Calculated properties

r2SCAN+rVV10 run on Mn1 S4 Sn1 (P2/m, #10) finished: single-layer ionisation potential = 6.64 eV, depth of the monolayer conduction band minimum below the vacuum level = 5.66 eV, layer height h from lowest to highest nucleus = 2.83 Å, lattice strain on going from bulk to free-standing monolayer = 0.0 %, bulk interlayer spacing = 5.85 Å, shortest interlayer contact = 3.55 Å